Calculations on Al₂GaBN₄ in I4̄2m with PET-MAD-S 1.6 (machine-learned potential) yield an elastic constant C44 of 206.3 GPa, a Poisson's ratio (Hill average) of 0.225, a Vickers hardness (empirical estimate) of 22.76 GPa, a longitudinal speed of sound in a polycrystal of 10.01 km/s, a transverse speed of sound in a polycrystal of 5.962 km/s and an elastic Debye temperature of 933.5 K.